Ru(Se₂O₅)(SeO₄) in Cc, no. 9 by DFT (r2SCAN) → net spin moment 0.00 μB per atom
NiSn(BO3)2 in R-3 by r²SCAN+U → net spin moment 0.20 μB per atom
SrCuScF₆ in P1, no. 1 by DFT (r2SCAN) (remark: the magnetic order is undecided) → net spin moment 0.04 μB per atom
Cu₂CoO₄ in C2/m, no. 12 by DFT (r2SCAN) → net spin moment 0.43 μB per atom